Calculated properties

trigonal Te (10-10)/rhombohedral RbSmSe2 (10-14) / r2SCAN+rVV10 with HSE06 band edges (remark: 4f levels left out) / valence offset (film less substrate) 0.92 eV / conduction offset (film less substrate) -1.18 eV
monoclinic Nb2CoIrSn2 [Pm, monoclinic] / r2SCAN / hole mass (along b) 0.99 m_e / hole mass (at 3° from a) 1.0 m_e / hole mass (at 3° from the normal to the ab plane) 2.1 m_e
(100) rock salt rubidium fluoride surface [Fm-3m, cubic], terminated by RbF over RbF, from the bulk band edges / r2SCAN / surface ionization energy 6.17 eV
orthorhombic FeCo3Pd3 [Imm2, orthorhombic] / EAM (force field) (remark: without LO-TO splitting) / highest zone-center phonon 258 cm-1